First-principles data

Crystal & Symmetry & System & Method & Remark & Result \\
\hline
Pd5Ni4 & I4/mmm & - & GGA-PBEsol & - & volume 12.9 Å3/atom \\
Na2MgSi5O12 & P2/c & electrons & HSE06 with spin–orbit coupling & - & thermopower at 900 K for a doping level of 1e+18 cm⁻³ -530 μV K⁻¹; thermopower at 900 K for a doping level of 1e+19 cm⁻³ -334 μV K⁻¹; thermopower at 900 K for a doping level of 1e+20 cm⁻³ -154 μV K⁻¹ \\
orthorhombic platinum tetrafluoride (PtF$_{4}$) & Cmce & - & r2SCAN+rVV10 & - & cohesive energy per atom with spin-orbit coupling (SOC) 3.24 eV per atom \\
orthorhombic indium arsenate (InAsO$_{4}$) & Cmcm & - & r²SCAN & without LO-TO splitting & highest-frequency Γ mode without LO–TO splitting 905 1/cm \\
TaMoAs2 & Imm2 & -2% biaxial strain in the (100) plane & r²SCAN & - & intrinsic resistivity at 300 K 25.4 μΩ·cm \\
V4Mn5Al & P4/mmm & - & r²SCAN & - & calculated density 6.18 g cm⁻³ \\
tetragonal intermetallic ScAg$_{8}$(1 1 0) & I4/mmm & 12.2 Å film & r²SCAN & - & E$_{vac}$ − E$_{F}$ 4.05 eV \\
AgGaTeS & Cc & - & HSEsol & - & magnetization M 0.00 μB/atom \\
orthorhombic barium peroxide (BaO$_{2}$) & Pnma & - & r²SCAN & - & per-atom electron population of the occupied Ba(5p) states 5.9; occupied Ba 5p band centre relative to the VBM -11.46 eV; per-atom electron population of the occupied O(2p) states 4.7; occupied O 2p band centre relative to the VBM -3.04 eV \\
tetragonal As$_{2}$In$_{4}$PSb & P$\bar{4}$m2 & - & GGA-PBEsol & - & heat of formation -0.14 eV per atom \\
hexagonal intermetallic CaAgBi & P6$_{3}$mc & - & HSE06 with spin–orbit coupling & - & S (undoped, 300 K) -47 μV K⁻¹; S (undoped, 600 K) -61 μV K⁻¹; S (undoped, 900 K) -70 μV K⁻¹ \\
Hf3SiN & Cmcm & - & r²SCAN & - & unscreened Drude plasma energy 3.57 eV; minimum unscreened ħω_p over polarizations 2.58 eV; lowest-energy plasmon 19.24 eV; opaque-surface solar absorptance α$_{sol}$ 46 %; visible transmittance T$_{vis}$ at a film thickness of 10 nm 29 %; hyperbolic bandwidth 0.00 eV \\
AuSc$_{3}$N & C2/c & - & r²SCAN & - & calculated density 6.82 g cm⁻³ \\
orthorhombic LaO$_{6}$SbTi & Pna2$_{1}$ & - & r²SCAN & - & hole mass along the a-axis 3.6 m_e; m$_{h}$* along c 5.0 m_e; m$_{h}$* along b 11 m_e \\
cotunnite-type calcium hydride & Pnma & holes & HSE06 with spin–orbit coupling & - & thermopower at 900 K for a doping level of 1e+18 cm⁻³ 766 μV K⁻¹; thermopower at 900 K for a doping level of 1e+19 cm⁻³ 568 μV K⁻¹; thermopower at 900 K for a doping level of 1e+20 cm⁻³ 370 μV K⁻¹; thermopower at 900 K for a doping level of 1e+21 cm⁻³ 179 μV K⁻¹ \\
tetragonal intermetallic VNiZn$_{2}$ & P4/mmm & - & r²SCAN & - & per-atom electron population of the occupied V(3d) states 4.2; barycentre of the filled part of the V 3d band referenced to the Fermi energy -1.43 eV; per-atom electron population of the occupied Ni(3d) states 9.1; barycentre of the filled part of the Ni 3d band referenced to the Fermi energy -1.67 eV; per-atom electron population of the occupied Zn(3d) states 10; barycentre of the filled part of the Zn 3d band referenced to the Fermi energy -7.34 eV \\
orthorhombic P$_{2}$Rb$_{2}$S$_{6}$ & Immm & at 300 K & r2SCAN+rVV10 & - & third-order force as a percentage of the second-order force for classical thermal displacements 18; percent of heat-carrying phonon scattering due to four-phonon processes 25; percentage of lattice thermal conductivity from wave-like tunnelling 13 \\
zinc-blende cobalt mononitride & - & - & r²SCAN & - & volume 9.6 Å3/atom \\
trigonal barium calcium aluminum oxide BaCaAl$_{4}$O$_{8}$ & P$\bar{3}$1m & electrons & r2SCAN with spin–orbit coupling & - & thermopower at 900 K for a doping level of 1e+18 cm⁻³ -522 μV K⁻¹; thermopower at 900 K for a doping level of 1e+19 cm⁻³ -326 μV K⁻¹; thermopower at 900 K for a doping level of 1e+20 cm⁻³ -147 μV K⁻¹ \\
Rb3TlMn2Br9 & P-3m1 & - & r2SCAN+U+rVV10 & - & per-atom electron population of the occupied Rb(4p) states 6.0; barycentre of the filled part of the Rb 4p band referenced to the Fermi energy -10.35 eV; per-atom electron population of the occupied Tl(6s) states 1.6; barycentre of the filled part of the Tl 6s band referenced to the Fermi energy -4.49 eV; per-atom electron population of the occupied Tl(6p) states 1.2; per-atom electron population of the occupied Mn(3d) states 5.2 \\
hexagonal copper gold gallium oxide CuAuGa$_{2}$O$_{4}$(10$\bar{1}$0) & P$\bar{6}$m2 & top layer AuO$_{2}$, then 2 Ga, from the bulk band edges & HSE06 & - & surface ionisation energy 5.57 eV \\
SrIn2O4 & Pnma & Sr 3d5/2 core level & HSE06 & - & binding energy relative to the valence band maximum 129.24 eV \\
CeSmN2 & R-3m & - & r²SCAN & - & L* value 58; colour parameter a* 9; b* 4; CIELAB chroma C* 10 \\
beta-BaCu$_{4}$S$_{3}$ & - & $\mathrm{Vac_{Ba}}$ center & HSE06 & The perfect crystal gains by a distortion that a defect or a carrier set off in another calculation, so it is probably unstable at 0 K, and these numbers are for the undistorted form & (0/1−) thermodynamic transition level above the valence band edge 0.01 eV; (0/1−) thermodynamic transition level below the conduction band edge 0.87 eV; (1−/2−) thermodynamic transition level above the valence band edge 0.06 eV; (1−/2−) thermodynamic transition level below the conduction band edge 0.82 eV \\